Calculated properties

EuPtAlGa2 [C2] by PBEsol -> unit cell volume (Z = 2) 191.9 Å³
ZrAl [P4/mmm] by EAM (force field) -> unit cell volume (Z = 1) 41.83 Å³, volume per atom 20.91 Å³
Ba16Mn7GaO32 [C2/m] by r2SCAN+U -> unit cell volume 1653 Å³, number of atoms in the cell 112, volume per atom 14.76 Å³
GaAl2P3 [I-4m2] by PET-OMAD-S (machine-learned potential) -> unit cell volume (Z = 2) 244.2 Å³, volume per atom 20.35 Å³
CuPt-ordered InGaSb2 by MACE-MPA-0 (machine-learned potential) -> unit cell volume (hexagonal axes) 395.6 Å³, number of formula units Z 3
B2PN [I-42d] by r2SCAN -> unit cell volume (Z = 4) 137.6 Å³
CuAu-ordered GaAs0.5P0.5 by PBE+D3(BJ) -> unit cell volume (4 atoms) 87.47 Å³
Li4SrAs2 [R-3m] by PET-OMAD-S+D3(BJ) (machine-learned potential) -> unit cell volume (hexagonal axes, 21 atoms) 368.2 Å³
Hf2OsPdP2 [P-4m2] by r2SCAN -> unit cell volume 106.9 Å³, number of formula units Z 1, volume per atom 17.81 Å³
rhombohedral SbI3 [R-3] by r2SCAN+rVV10 -> unit cell volume (hexagonal axes) 988.1 Å³, number of atoms in the cell 24
CuAu-ordered AgInSe2 [P-4m2] by PBEsol -> unit cell volume (Z = 1) 109.1 Å³, volume per atom 27.28 Å³
In2Nb3Mo3O12 [Pmm2] by r2SCAN -> unit cell volume 298.2 Å³, number of formula units Z 1, volume per atom 14.91 Å³